Simulation summary

crystal & symmetry & method & result \\
\hline
Na2HI & P4/mmm & SCAN & conventional cell volume 109.1 Å³; number of atoms in the cell 4; volume per atom 27.27 Å³ \\
zinc orthovanadate (Zn₃V₂O₈) & R-3m & MACE-MPA-0 (machine-learned potential) & conventional cell volume (hexagonal axes, 39 atoms) 459.2 Å³ \\